Crystal & Space group & Method & Result \\
\hline
TlGd$_7$Mo$_{12}$O$_{48}$ & Cm & r²SCAN & unit cell volume (Z = 2) 2346 Å³; volume per atom 17.25 Å³ \\
ZrCuAuP$_2$ & P3m1 & r²SCAN & cell volume (5 atoms) 85.05 Å³; volume per atom 17.01 Å³ \\
Sn & P63/mmc & PET-OMat-S (machine-learned potential) & conventional cell volume 294.4 Å³; number of atoms in the cell 8 \\
C$_2$N$_2$S & Cmce & optPBE-vdW & conventional cell volume (40 atoms) 801.9 Å³ \\
Zn$_2$GaBiO$_6$ & R3 & r²SCAN & cell volume (hexagonal axes) 333.1 Å³; number of formula units Z 3 \\
low cristobalite (SiO$_2$) & - & GGA-PBEsol & volume of the conventional unit cell 177.1 Å³; number of formula units Z 4; volume per atom 14.76 Å³ \\
Sc$_6$Ga$_2$O & Fm$\bar{3}$m & SevenNet-0 (machine-learned potential) & unit-cell volume (36 atoms) 662.2 Å³ \\
ThAu$_2$Sn & Fm$\bar{3}$m & GGA-PBE & conventional cell volume 374.2 Å³; number of atoms in the cell 16; volume per atom 23.39 Å³ \\